BaCa2Br6 (space group P-31m), -1.2% uniaxial strain along [0001] by r2SCAN => minimum optical phonon frequency ω_min at the Γ point (imaginary modes negative) 22.20 cm⁻¹
tetragonal Cs2PbCl2At2 (space group I4/mmm, tetragonal), under 6 GPa pressure by LDA => minimum optical phonon frequency ω_min at the Γ point (imaginary modes negative) -29.88 cm⁻¹
tetragonal Zn2GeTe4 (space group I-4, tetragonal) by HSE06 => minimum optical phonon frequency ω_min at the Γ point (imaginary modes negative) 57.30 cm⁻¹
A15 Mo3Ir, -2% [111] uniaxial strain by HSE06 => minimum optical phonon frequency ω_min at the Γ point (imaginary modes negative) 75.07 cm⁻¹
ZrSeTe (space group C2/m), +1.6% uniaxial strain along [100] by r2SCAN+rVV10 => minimum optical phonon frequency ω_min at the Γ point (imaginary modes negative) 64.47 cm⁻¹
C12H4N2Se2 (space group P-1) by rVV10 => minimum optical phonon frequency ω_min at the Γ point (imaginary modes negative) 14.38 cm⁻¹
rhombohedral Cd4HgSSe4 (space group R3m, rhombohedral) by HSE06 => minimum optical phonon frequency ω_min at the Γ point (imaginary modes negative) 22.26 cm⁻¹
rhombohedral Sr2CuZn (space group R3m, rhombohedral), +2.4% [11-20] uniaxial strain by PBEsol => minimum optical phonon frequency ω_min at the Γ point (imaginary modes negative) 67.02 cm⁻¹
monoclinic CaZrP2O8 (space group C2/m, monoclinic), constrained to the SrZrP2O8 lattice by PBEsol => minimum optical phonon frequency ω_min at the Γ point (imaginary modes negative) 53.78 cm⁻¹, mean electronic dielectric constant ε_∞ 3.115, static refractive index n(0) averaged over directions 1.765
rhombohedral ScBiSbInO6 (space group R3, rhombohedral), under 2 GPa pressure by PBEsol => minimum optical phonon frequency ω_min at the Γ point (imaginary modes negative) 89.75 cm⁻¹, mean electronic dielectric constant ε_∞ 5.839, static refractive index n(0) averaged over directions 2.416, refractive index difference n_e − n_o -0.119
orthorhombic FrNiH (space group Cmcm, orthorhombic) by PBEsol => minimum optical phonon frequency ω_min at the Γ point (imaginary modes negative) 41.95 cm⁻¹
tetragonal HfZr3Pt2 (space group P4mm, tetragonal) by PET-OMat-S (machine-learned potential) => minimum optical phonon frequency ω_min at the Γ point (imaginary modes negative) 64.09 cm⁻¹
orthorhombic NbPt2 (space group Immm, orthorhombic), under +3% shear between [100] and [001] by PBEsol => minimum optical phonon frequency ω_min at the Γ point (imaginary modes negative) 106.6 cm⁻¹
monoclinic InAlSe2 (space group C2/c, monoclinic) by PET-OMat-S (machine-learned potential) => minimum optical phonon frequency ω_min at the Γ point (imaginary modes negative) 31.23 cm⁻¹
rock-salt HfC, ε_biax = +1% in the (111) plane by HISS+SOC => minimum optical phonon frequency ω_min at the Γ point (imaginary modes negative) 388.8 cm⁻¹
V4CuZn (space group P4/mmm) by HSE06 => minimum optical phonon frequency ω_min at the Γ point (imaginary modes negative) 76.58 cm⁻¹
orthorhombic Ca2Mg2AsS2Cl (space group Imm2, orthorhombic) by r2SCAN => minimum optical phonon frequency ω_min at the Γ point (imaginary modes negative) -90.38 cm⁻¹, mean electronic dielectric constant ε_∞ 5.326, static refractive index n(0) averaged over directions 2.308
tetragonal Cr2Mn3Al (space group P4/mmm, tetragonal), ε_biax = -1.5% in the (001) plane by MACE-MPA-0 (machine-learned potential) => minimum optical phonon frequency ω_min at the Γ point (imaginary modes negative) 124.5 cm⁻¹
CSi3 (space group P-3m1) by PET-OMAD-S (machine-learned potential) => minimum optical phonon frequency ω_min at the Γ point (imaginary modes negative) 94.39 cm⁻¹
WMoPt4 (space group P4/mmm) by r2SCAN => minimum optical phonon frequency ω_min at the Γ point (imaginary modes negative) 44.15 cm⁻¹
NiGa (space group Cmcm), on the lattice of NbGa by MACE-MPA-0 (machine-learned potential) => minimum optical phonon frequency ω_min at the Γ point (imaginary modes negative) 56.35 cm⁻¹
tetragonal V8Au (space group I4/mmm, tetragonal) by PBEsol => minimum optical phonon frequency ω_min at the Γ point (imaginary modes negative) 117.4 cm⁻¹
monoclinic CaH4O2BrCl (space group Cm, monoclinic), constrained to the SrH4O2BrCl lattice by MACE-MPA-0 (machine-learned potential) => minimum optical phonon frequency ω_min at the Γ point (imaginary modes negative) 45.57 cm⁻¹
tetragonal BaO2 (space group I4/mmm, tetragonal), -1% [100] uniaxial strain by r2SCAN => minimum optical phonon frequency ω_min at the Γ point (imaginary modes negative) 173.0 cm⁻¹
hexagonal GeSiC2 (space group P-6m2, hexagonal), under 1.5 GPa pressure by r2SCAN+D3(BJ) => minimum optical phonon frequency ω_min at the Γ point (imaginary modes negative) 43.25 cm⁻¹, direction-averaged lattice contribution to the thermal conductivity at 300 K 59.85 W/mK, lattice contribution to the thermal conductivity normal to the c axis at 300 K 87.57 W/mK, lattice thermal conductivity κ_L along c at 300 K 4.413 W/mK, Tr(κ_L)/3 at 300 K with zero isotopic mass variance 63.20 W/mK
ZrMoTi2Si4 (space group Pm) by PET-OMAD-S (machine-learned potential) => minimum optical phonon frequency ω_min at the Γ point (imaginary modes negative) 166.3 cm⁻¹
monoclinic WO3 (space group P21/c) by HSE06 (remark: doubtful: the cells may differ in a second way, such as a distortion that only some of them made, so their differences needn't come from the stated change) => minimum optical phonon frequency ω_min at the Γ point (imaginary modes negative) 34.82 cm⁻¹
HgZn3Te4 (space group R3m) by r2SCAN => minimum optical phonon frequency ω_min at the Γ point (imaginary modes negative) 22.45 cm⁻¹, direction-averaged lattice contribution to the thermal conductivity at 300 K 2.481 W/mK, lattice contribution to the thermal conductivity normal to the c axis at 300 K 3.091 W/mK, Tr(κ_L)/3 at 300 K with zero isotopic mass variance 2.537 W/mK
tetragonal Nb10ReNi (space group I4/mmm, tetragonal) by HSE06 => minimum optical phonon frequency ω_min at the Γ point (imaginary modes negative) 67.80 cm⁻¹
trigonal NiCo2Si2 (space group P3m1, trigonal) by HSE06 => minimum optical phonon frequency ω_min at the Γ point (imaginary modes negative) 113.9 cm⁻¹
trigonal Cd2ZnTe3 (space group P3m1, trigonal) by r2SCAN => minimum optical phonon frequency ω_min at the Γ point (imaginary modes negative) 27.33 cm⁻¹
In2AlGaAs2Sb2 (space group Pm), +3% biaxial strain in the (001) plane, other dimensions held by PBEsol => minimum optical phonon frequency ω_min at the Γ point (imaginary modes negative) 43.77 cm⁻¹